First-principles data

CoSnSi (No. 216)
functional: MACE-MPA-0 (machine-learned potential)
remark: without LO-TO splitting
ω_max(Γ): 257 cm⁻¹

MgCrBO4 (No. 62)
functional: r2SCAN+U
remark: without LO-TO splitting
ω_max(Γ): 1002 cm⁻¹

PtZnIn (No. 216)
functional: PET-OMAD-S (machine-learned potential)
remark: without LO-TO splitting
ω_max(Γ): 160 cm⁻¹

LiIn2AsS2 (I-4m2)
functional: DFT (PBEsol)
remark: without LO-TO splitting
ω_max(Γ): 377 cm⁻¹

YZrP2 (No. 123)
functional: MACE-MPA-0 (machine-learned potential)
remark: without LO-TO splitting
ω_max(Γ): 340 cm⁻¹

Pd2AgZn (No. 225), external pressure of 12 GPa
functional: DFT (PBEsol)
remark: without LO-TO splitting
ω_max(Γ): 234 cm⁻¹

Fe3CoPd2 (No. 12)
functional: EAM (force field)
remark: without LO-TO splitting
ω_max(Γ): 253 cm⁻¹

Pb2Fe2OS2F2 (I4/mmm), at 6 GPa
functional: r2SCAN meta-GGA
remark: without LO-TO splitting
ω_max(Γ): 577 cm⁻¹